Computed values

NbMoCu6 (P-6m2)
functional: r2SCAN
cell volume (Z = 1): 103.8 Å³

Ba₂AgO₃ (Immm)
functional: r2SCAN
cell volume (12 atoms): 218.2 Å³

pyrite-type MnSe₂
functional: LAK
cell volume (12 atoms): 280.0 Å³
volume per atom: 23.33 Å³

Hg₂MgSeTe₂ (P3m1)
functional: PET-MAD-S 1.6 (machine-learned potential)
cell volume: 195.3 Å³
number of atoms in the cell: 6

TaZr₂C₂N (P3m1)
functional: PBEsol
cell volume (6 atoms): 71.25 Å³

Zn₃SeTe₂ (I-4m2)
functional: Stillinger-Weber (force field)
cell volume (Z = 2): 318.0 Å³

HfTiSi₂O₈ (I-4m2)
functional: SevenNet-l3i5 (machine-learned potential)
cell volume: 251.9 Å³
number of formula units Z: 2

Mg₂Zn₃S₃Se₂ (R3m)
functional: vdW-DF3-opt2
cell volume (hexagonal axes): 662.6 Å³
number of formula units Z: 3

AlInGa4Se3S3 (Cm)
functional: PBE+D3(BJ)
cell volume (Z = 2): 568.4 Å³

Sc₃PdSe (Cmcm)
functional: r2SCAN
cell volume (20 atoms): 425.6 Å³
volume per atom: 21.28 Å³

LaNiSn (P63/mmc)
functional: PET-OMat-S (machine-learned potential)
cell volume (6 atoms): 144.9 Å³

Y₄GaI₅ (C2/m)
functional: r2SCAN+rVV10
cell volume: 670.2 Å³
number of atoms in the cell: 20

Mg₂Rh₆N (Fm-3m)
functional: r2SCAN
cell volume (36 atoms): 484.6 Å³

Rb₂CO₃ (P2₁/c)
functional: PET-OMATPES (a learned potential that was trained on r2SCAN), at its own relaxed structure and not DFT's
cell volume (24 atoms): 430.8 Å³
volume per atom: 17.95 Å³

Zr6Zn23Si (Fm-3m)
functional: r2SCAN
cell volume (120 atoms): 1848 Å³

Fe2PdCo6 (C2/m)
functional: PBEsol
cell volume (Z = 2): 200.6 Å³

cubic PbTiO3 (Pm-3m)
functional: PBEsol
cell volume: 60.21 Å³
number of formula units Z: 1
volume per atom: 12.04 Å³

Ga₅InP₄Sb₂ (Pmm2)
functional: r2SCAN
cell volume (12 atoms): 285.5 Å³

SrCu₂Ga (C2/m)
functional: MACE-MPA-0 (machine-learned potential)
cell volume: 173.1 Å³
number of atoms in the cell: 8

W2RuCo5 (Amm2)
functional: PET-OMat-S (machine-learned potential)
cell volume: 192.9 Å³
number of atoms in the cell: 16

K2PdSiTe4 (I4/mcm)
functional: r2SCAN+rVV10
cell volume (Z = 4): 1003 Å³

Ge₃P₄ (P-43m)
functional: r2SCAN
cell volume (Z = 1): 142.9 Å³
volume per atom: 20.41 Å³

Ca2Ni (Pnma)
functional: MACE-MPA-0 (machine-learned potential)
cell volume: 350.1 Å³
number of formula units Z: 4

YZrS2 (R-3m)
functional: SevenNet-0 (machine-learned potential)
cell volume (hexagonal axes, Z = 3): 234.0 Å³
volume per atom: 19.50 Å³